Simulation summary

According to RPBE, a Ca2Ir2Al(1 1 -1) slab [C2/c, monoclinic] has a RPBE ΔE_ads(*N) of -0.12 eV.